the RPA on formation and cohesion (on r2SCAN's orbitals) run on CaIn (Pm-3m) (remark: from fcc In) finished: formation energy by the RPA = -0.441 eV per atom
the RPA on formation and cohesion (on r2SCAN's orbitals) run on tetragonal Bi1 In2 La1 (No. 123) finished: formation energy by the RPA = -0.58 eV per atom